DFT results

LiBH4 in Pnma by revPBE+D3 → a-axis lattice constant 6.662 Å, unit cell dimension b 4.256 Å, unit cell dimension c 6.533 Å
Ag₅Cl₇ in P-1 by r²SCAN+rVV10 → average Bader charge of Ag 0.73 e, average Bader charge of Cl -0.52 e
Cu2CdTiS2Se2 in Fmm2 by PBEsol+DMFT → largest long-lived d-shell local moment in the paramagnetic state 0.000 Bohr magnetons, instantaneous d-shell moment (maximum over sites) 1.486 Bohr magnetons
Nb₂PdTe₆ in C2/m by r²SCAN+rVV10 → size of the Nb NMR quadrupolar coupling C_Q 28.9 MHz, highest zero-field quadrupole resonance frequency of the Nb nuclei 4.79 MHz
AsGaIn₂P₂ in I-4m2 by PBEsol+D3(BJ) (remark: doubtful: it includes the strain energy of another functional's geometry) → E_form -0.18 eV/atom
KNa₂O₃PS in Cm by PBEsol → calculated direct gap E_g,dir 4.222 eV
MoS₂₄Sc₂₃Se₂₃Te in P1, (010) surface plane by r2SCAN → specific surface energy 0.31 J/m2
Cl₃MoO in P2₁/c by r²SCAN+U+rVV10 → avg. on-site spring constant k of Mo 538 N/m, avg. on-site spring constant k of O 322 N/m, avg. on-site spring constant k of Cl 102 N/m
Cu₂HfS₄Zn in I-42m by r2SCAN → largest linear electro-optic coefficient 2.87 pm/V, max. electro-optic FOM (n³r) 59.2 pm/V, largest n³r divided by the dielectric constant along the field 5.80 pm/V
NH₄VO₂(SO₄)·3H₂O in P2₁ by HSE06 → calculated band-gap energy 4.68 eV
Ag₂LaZn in Fm-3m by r2SCAN → closest Ag–Zn contact distance 3.06 Å, closest La–Ag contact distance 3.06 Å
Ba5Sn2Te2 in Cmce by r²SCAN+rVV10 → Ba 5p PDOS per atom integrated over occupied states 6.0, normalized first moment of the occupied Ba 5p projected density of states about the VBM -14.26 eV, Sn 5s PDOS per atom integrated over occupied states 1.7, normalized first moment of the occupied Sn 5s projected density of states about the VBM -6.56 eV, Sn 5p PDOS per atom integrated over occupied states 4.1, normalized first moment of the occupied Sn 5p projected density of states about the VBM -1.14 eV